Calculated properties

Q: What does r²SCAN+rVV10 shifted to the HSE06 gap give for rhombohedral RbNaHg2Br6 [R-3]?
A: The onset of direct absorption at 1 per μm is 3.76 eV, the calculated onset above band gap is 0.51 eV, the onset of direct absorption at 10 per μm is 4.04 eV, the direct absorption at 589 nm is 0.00 per μm and the efficiency of an ideal solar cell 0.5 μm thick by direct absorption is 0.7 %.

Q: What does r²SCAN+rVV10 give for trigonal Bi2SbTe3 [P-3m1]?
A: The colour CIELAB (L*) is 87, the colour CIELAB (a*) is -1, the colour CIELAB (b*) is -3 and the colour CIELAB (C*) is 4.